First-principles data

Formula	Symmetry	Case	Functional	Computed band-gap energy [eV]
Ag1 I6 In1 Na1 Y1	No. 146	(0001) in-plane biaxial strain of -2%	r²SCAN	2.6
C3 Mn2 Y2	No. 12	-	r²SCAN	0.0
Al1 As1 Ga1 N1	No. 9	lattice parameters set to GaAlNP values	DD-RSH-CAM	2.1
O9 Pb3 Sn1 Ti1 Zr1	No. 8	(010) in-plane biaxial strain of -0.5%	HSE06	3.7
Np2 Te6 Tl3 Y1	No. 12	-	r2SCAN+rVV10	0.7
ullmannite-type IrSbSe	-	-	HSE06	1.9
Mo3 Ta2 V1	No. 123	-	r²SCAN	0.0
Ca2Ni3Sn2	Pmma	-	r²SCAN	0.0